{"compound": "iridarsenite (IrAs₂)", "system": "electrons", "method": "HSE06 + SOC", "Seebeck coefficient S at T = 600 K and doping concentration 1e+18 cm⁻³ [μV K⁻¹]": -691, "Seebeck coefficient S at T = 600 K and doping concentration 1e+19 cm⁻³ [μV K⁻¹]": -493, "Seebeck coefficient S at T = 600 K and doping concentration 1e+20 cm⁻³ [μV K⁻¹]": -303, "Seebeck coefficient S at T = 600 K and doping concentration 1e+21 cm⁻³ [μV K⁻¹]": -151}
{"compound": "Bi(BF4)3", "space_group": "P63/m", "system": "electrons", "method": "HSE06 + SOC", "remark": "The electrons are so heavy that they may hop rather than move in bands, which the calculation assumes", "Seebeck coefficient S at T = 600 K and doping concentration 1e+18 cm⁻³ [μV K⁻¹]": -785, "Seebeck coefficient S at T = 600 K and doping concentration 1e+19 cm⁻³ [μV K⁻¹]": -586, "Seebeck coefficient S at T = 600 K and doping concentration 1e+20 cm⁻³ [μV K⁻¹]": -387, "Seebeck coefficient S at T = 600 K and doping concentration 1e+21 cm⁻³ [μV K⁻¹]": -181}
{"compound": "Ba2BiInO6", "space_group": "Fm-3m", "system": "electrons", "method": "r²SCAN + SOC", "remark": "The undoped crystal's own electrons and holes change the coefficient by 10 μV/K or more up to 10¹⁸ per cm³ at 300 K, up to 10¹⁹ at 600 K and up to 10¹⁹ at 900 K, and the second set's often at heavier doping and lower temperature too. Those values hang on the gap, and on giving electrons and holes the same relaxation time. r2SCAN usually makes a gap too narrow. HSE06 gives these bands a gap of 0.89 eV", "Seebeck coefficient S at T = 600 K and doping concentration 1e+18 cm⁻³ [μV K⁻¹]": -83, "Seebeck coefficient S at T = 600 K and doping concentration 1e+19 cm⁻³ [μV K⁻¹]": -90, "Seebeck coefficient S at T = 600 K and doping concentration 1e+20 cm⁻³ [μV K⁻¹]": -46}
{"compound": "Ag2InGaTe4", "space_group": "I-42m", "system": "holes", "method": "HSE06 + SOC", "Seebeck coefficient S at T = 600 K and doping concentration 1e+18 cm⁻³ [μV K⁻¹]": 467, "Seebeck coefficient S at T = 600 K and doping concentration 1e+19 cm⁻³ [μV K⁻¹]": 319, "Seebeck coefficient S at T = 600 K and doping concentration 1e+20 cm⁻³ [μV K⁻¹]": 165, "Seebeck coefficient S at T = 600 K and doping concentration 1e+21 cm⁻³ [μV K⁻¹]": 66}
{"compound": "hexagonal elpasolite GaNaCs₂F₆", "system": "holes", "method": "r²SCAN + SOC", "remark": "The holes are so heavy that they may hop rather than move in bands, which the calculation assumes", "Seebeck coefficient S at T = 600 K and doping concentration 1e+18 cm⁻³ [μV K⁻¹]": 901, "Seebeck coefficient S at T = 600 K and doping concentration 1e+19 cm⁻³ [μV K⁻¹]": 702, "Seebeck coefficient S at T = 600 K and doping concentration 1e+20 cm⁻³ [μV K⁻¹]": 504, "Seebeck coefficient S at T = 600 K and doping concentration 1e+21 cm⁻³ [μV K⁻¹]": 308}
{"compound": "Ca₂VO₇As", "space_group": "Cm", "system": "electrons", "method": "HSE06 + SOC", "remark": "The electrons are so heavy that they may hop rather than move in bands, which the calculation assumes", "Seebeck coefficient S at T = 600 K and doping concentration 1e+18 cm⁻³ [μV K⁻¹]": -852, "Seebeck coefficient S at T = 600 K and doping concentration 1e+19 cm⁻³ [μV K⁻¹]": -654, "Seebeck coefficient S at T = 600 K and doping concentration 1e+20 cm⁻³ [μV K⁻¹]": -455, "Seebeck coefficient S at T = 600 K and doping concentration 1e+21 cm⁻³ [μV K⁻¹]": -255}
{"compound": "ZnAg₂Ba₂O₂Se₂", "space_group": "Cmce", "system": "electrons", "method": "r²SCAN + SOC", "Seebeck coefficient S at T = 600 K and doping concentration 1e+18 cm⁻³ [μV K⁻¹]": -423, "Seebeck coefficient S at T = 600 K and doping concentration 1e+19 cm⁻³ [μV K⁻¹]": -232, "Seebeck coefficient S at T = 600 K and doping concentration 1e+20 cm⁻³ [μV K⁻¹]": -83}
{"compound": "BaAl2Se4", "space_group": "Cccm", "system": "electrons", "method": "HSE06 + SOC", "Seebeck coefficient S at T = 600 K and doping concentration 1e+18 cm⁻³ [μV K⁻¹]": -519, "Seebeck coefficient S at T = 600 K and doping concentration 1e+19 cm⁻³ [μV K⁻¹]": -324, "Seebeck coefficient S at T = 600 K and doping concentration 1e+20 cm⁻³ [μV K⁻¹]": -162}
{"compound": "Ca₆Si₂O", "space_group": "Fm3̄m", "system": "holes", "method": "r²SCAN + SOC", "remark": "The undoped crystal's own electrons and holes change the coefficient by 10 μV/K or more up to 10¹⁹ per cm³ at 600 K and up to 10²⁰ at 900 K, and the second set's often at heavier doping and lower temperature too. Those values, of which some even have their sign reversed, hang on the gap, and on giving electrons and holes the same relaxation time. r2SCAN usually makes a gap too narrow. HSE06 gives these bands a gap of 0.73 eV", "Seebeck coefficient S at T = 600 K and doping concentration 1e+18 cm⁻³ [μV K⁻¹]": -290, "Seebeck coefficient S at T = 600 K and doping concentration 1e+19 cm⁻³ [μV K⁻¹]": 222, "Seebeck coefficient S at T = 600 K and doping concentration 1e+20 cm⁻³ [μV K⁻¹]": 389, "Seebeck coefficient S at T = 600 K and doping concentration 1e+21 cm⁻³ [μV K⁻¹]": 195}
{"compound": "ZnCd₂MgSe₄", "space_group": "I4̄", "system": "electrons", "method": "HSE06 + SOC", "Seebeck coefficient S at T = 600 K and doping concentration 1e+18 cm⁻³ [μV K⁻¹]": -343, "Seebeck coefficient S at T = 600 K and doping concentration 1e+19 cm⁻³ [μV K⁻¹]": -161, "Seebeck coefficient S at T = 600 K and doping concentration 1e+20 cm⁻³ [μV K⁻¹]": -49}
{"compound": "Nb₂Sr₂O₇", "space_group": "Cmcm", "system": "electrons", "method": "r²SCAN + SOC", "Seebeck coefficient S at T = 600 K and doping concentration 1e+18 cm⁻³ [μV K⁻¹]": -573, "Seebeck coefficient S at T = 600 K and doping concentration 1e+19 cm⁻³ [μV K⁻¹]": -376, "Seebeck coefficient S at T = 600 K and doping concentration 1e+20 cm⁻³ [μV K⁻¹]": -190, "Seebeck coefficient S at T = 600 K and doping concentration 1e+21 cm⁻³ [μV K⁻¹]": -80}
{"compound": "SnGe4O9", "space_group": "C2", "system": "holes", "method": "r²SCAN + SOC", "Seebeck coefficient S at T = 600 K and doping concentration 1e+18 cm⁻³ [μV K⁻¹]": 795, "Seebeck coefficient S at T = 600 K and doping concentration 1e+19 cm⁻³ [μV K⁻¹]": 597, "Seebeck coefficient S at T = 600 K and doping concentration 1e+20 cm⁻³ [μV K⁻¹]": 398, "Seebeck coefficient S at T = 600 K and doping concentration 1e+21 cm⁻³ [μV K⁻¹]": 199}
{"compound": "orthorhombic RuB₂", "system": "electrons", "method": "r²SCAN + SOC", "remark": "The undoped crystal's own electrons and holes change the coefficient by 10 μV/K or more up to 10²¹ per cm³ at 300 K, up to 10²¹ at 600 K and up to 10²¹ at 900 K, and the second set's often at heavier doping and lower temperature too. Those values hang on the overlap, and on giving electrons and holes the same relaxation time. r2SCAN can close a real gap. HSE06 gives these bands no gap", "Seebeck coefficient S at T = 600 K and doping concentration 1e+18 cm⁻³ [μV K⁻¹]": -1, "Seebeck coefficient S at T = 600 K and doping concentration 1e+19 cm⁻³ [μV K⁻¹]": -1, "Seebeck coefficient S at T = 600 K and doping concentration 1e+20 cm⁻³ [μV K⁻¹]": -1, "Seebeck coefficient S at T = 600 K and doping concentration 1e+21 cm⁻³ [μV K⁻¹]": -4}
{"compound": "Sm₂O₂Se", "space_group": "P3̄m1", "system": "electrons", "method": "HSE", "Seebeck coefficient S at T = 600 K and doping concentration 1e+18 cm⁻³ [μV K⁻¹]": -577, "Seebeck coefficient S at T = 600 K and doping concentration 1e+19 cm⁻³ [μV K⁻¹]": -380, "Seebeck coefficient S at T = 600 K and doping concentration 1e+20 cm⁻³ [μV K⁻¹]": -192, "Seebeck coefficient S at T = 600 K and doping concentration 1e+21 cm⁻³ [μV K⁻¹]": -66}
{"compound": "wolframite-type WMgO₄", "system": "holes", "method": "HSE06 + SOC", "Seebeck coefficient S at T = 600 K and doping concentration 1e+18 cm⁻³ [μV K⁻¹]": 833, "Seebeck coefficient S at T = 600 K and doping concentration 1e+19 cm⁻³ [μV K⁻¹]": 635, "Seebeck coefficient S at T = 600 K and doping concentration 1e+20 cm⁻³ [μV K⁻¹]": 437, "Seebeck coefficient S at T = 600 K and doping concentration 1e+21 cm⁻³ [μV K⁻¹]": 243}
{"compound": "As₂Se₂S", "space_group": "C2/m", "system": "electrons", "method": "r²SCAN + SOC", "remark": "The undoped crystal's own electrons and holes change the coefficient by 10 μV/K or more up to 10¹⁸ per cm³ at 900 K, and the second set's often at heavier doping and lower temperature too. Those values hang on the gap, and on giving electrons and holes the same relaxation time. r2SCAN usually makes a gap too narrow. HSE06 gives these bands a gap of 1.18 eV", "Seebeck coefficient S at T = 600 K and doping concentration 1e+18 cm⁻³ [μV K⁻¹]": -495, "Seebeck coefficient S at T = 600 K and doping concentration 1e+19 cm⁻³ [μV K⁻¹]": -304, "Seebeck coefficient S at T = 600 K and doping concentration 1e+20 cm⁻³ [μV K⁻¹]": -143, "Seebeck coefficient S at T = 600 K and doping concentration 1e+21 cm⁻³ [μV K⁻¹]": -50}
{"compound": "BaHfOS2", "space_group": "P4/mmm", "system": "electrons", "method": "HSE06 + SOC", "Seebeck coefficient S at T = 600 K and doping concentration 1e+18 cm⁻³ [μV K⁻¹]": -481, "Seebeck coefficient S at T = 600 K and doping concentration 1e+19 cm⁻³ [μV K⁻¹]": -286, "Seebeck coefficient S at T = 600 K and doping concentration 1e+20 cm⁻³ [μV K⁻¹]": -117}
{"compound": "TeSeO₄", "space_group": "Cc", "system": "holes", "method": "r²SCAN + SOC", "Seebeck coefficient S at T = 600 K and doping concentration 1e+18 cm⁻³ [μV K⁻¹]": 759, "Seebeck coefficient S at T = 600 K and doping concentration 1e+19 cm⁻³ [μV K⁻¹]": 560, "Seebeck coefficient S at T = 600 K and doping concentration 1e+20 cm⁻³ [μV K⁻¹]": 362, "Seebeck coefficient S at T = 600 K and doping concentration 1e+21 cm⁻³ [μV K⁻¹]": 166}
{"compound": "TlF₃", "space_group": "Pnma", "system": "holes", "method": "r²SCAN + SOC", "remark": "The holes are so heavy that they may hop rather than move in bands, which the calculation assumes", "Seebeck coefficient S at T = 600 K and doping concentration 1e+18 cm⁻³ [μV K⁻¹]": 875, "Seebeck coefficient S at T = 600 K and doping concentration 1e+19 cm⁻³ [μV K⁻¹]": 676, "Seebeck coefficient S at T = 600 K and doping concentration 1e+20 cm⁻³ [μV K⁻¹]": 478, "Seebeck coefficient S at T = 600 K and doping concentration 1e+21 cm⁻³ [μV K⁻¹]": 278}
{"compound": "Ga₅Yb", "space_group": "I4/mmm", "system": "electrons", "method": "r²SCAN + SOC", "remark": "The undoped crystal's own electrons and holes change the coefficient by 10 μV/K or more up to 10²¹ per cm³ at 300 K, up to 10²¹ at 600 K and up to 10²¹ at 900 K, and the second set's often at heavier doping and lower temperature too. Those values hang on the overlap, and on giving electrons and holes the same relaxation time. r2SCAN can close a real gap", "Seebeck coefficient S at T = 600 K and doping concentration 1e+18 cm⁻³ [μV K⁻¹]": -32, "Seebeck coefficient S at T = 600 K and doping concentration 1e+19 cm⁻³ [μV K⁻¹]": -32, "Seebeck coefficient S at T = 600 K and doping concentration 1e+20 cm⁻³ [μV K⁻¹]": -31, "Seebeck coefficient S at T = 600 K and doping concentration 1e+21 cm⁻³ [μV K⁻¹]": -19}
{"compound": "SnZn₂SiAs₄", "space_group": "I4̄2m", "system": "holes", "method": "HSE06 + SOC", "Seebeck coefficient S at T = 600 K and doping concentration 1e+18 cm⁻³ [μV K⁻¹]": 539, "Seebeck coefficient S at T = 600 K and doping concentration 1e+19 cm⁻³ [μV K⁻¹]": 350, "Seebeck coefficient S at T = 600 K and doping concentration 1e+20 cm⁻³ [μV K⁻¹]": 185, "Seebeck coefficient S at T = 600 K and doping concentration 1e+21 cm⁻³ [μV K⁻¹]": 78}
{"compound": "Sc₂O₅Se", "space_group": "P2₁/c", "system": "electrons", "method": "r²SCAN + SOC", "Seebeck coefficient S at T = 600 K and doping concentration 1e+18 cm⁻³ [μV K⁻¹]": -697, "Seebeck coefficient S at T = 600 K and doping concentration 1e+19 cm⁻³ [μV K⁻¹]": -499, "Seebeck coefficient S at T = 600 K and doping concentration 1e+20 cm⁻³ [μV K⁻¹]": -303, "Seebeck coefficient S at T = 600 K and doping concentration 1e+21 cm⁻³ [μV K⁻¹]": -120}
{"compound": "Au₂B₂SeS₃", "space_group": "C2", "system": "electrons", "method": "HSE06 + SOC", "Seebeck coefficient S at T = 600 K and doping concentration 1e+18 cm⁻³ [μV K⁻¹]": -443, "Seebeck coefficient S at T = 600 K and doping concentration 1e+19 cm⁻³ [μV K⁻¹]": -250, "Seebeck coefficient S at T = 600 K and doping concentration 1e+20 cm⁻³ [μV K⁻¹]": -100}
{"compound": "ZrCuTlS₃", "space_group": "Cmcm", "system": "holes", "method": "r²SCAN + SOC", "remark": "The undoped crystal's own electrons and holes change the coefficient by 10 μV/K or more up to 10¹⁹ per cm³ at 900 K, and the second set's often at heavier doping and lower temperature too. Those values hang on the gap, and on giving electrons and holes the same relaxation time. r2SCAN usually makes a gap too narrow", "Seebeck coefficient S at T = 600 K and doping concentration 1e+18 cm⁻³ [μV K⁻¹]": 609, "Seebeck coefficient S at T = 600 K and doping concentration 1e+19 cm⁻³ [μV K⁻¹]": 412, "Seebeck coefficient S at T = 600 K and doping concentration 1e+20 cm⁻³ [μV K⁻¹]": 217, "Seebeck coefficient S at T = 600 K and doping concentration 1e+21 cm⁻³ [μV K⁻¹]": 75}